Calculated properties

Q: What does r²SCAN+rVV10 give for CuLuBaSe₃ (space group Cmcm)?
A: The energy separation ΔE to the next valence band is 0.03 eV.

Task: estimate the r2SCAN meta-GGA result for ZnSrBaO₃ (space group Cmcm).
Answer: energy separation ΔE to the next valence band 0.00 eV

Q: What does r²SCAN+rVV10 give for Mg₄Te₃S (space group Pmm2)?
A: The energy separation ΔE to the next valence band is 0.24 eV.

Task: estimate the r²SCAN+rVV10 result for C₁₅H₁₃ClNO₂PSe (space group P1̄).
Answer: energy separation ΔE to the next valence band 0.00 eV